compound  space group  theory  remark  result
ScWF6  R-3  r²SCAN+U  without LO-TO splitting  ω_max(Γ) 624 1/cm
Y4Ni3Ru  P4/mmm  r2SCAN  -  G 43.7 GPa; Young modulus 114 GPa; Poisson's ratio 0.30; mass per unit volume 6.83 g/cm3; bulk modulus B 95.5 GPa; universal anisotropy 0.28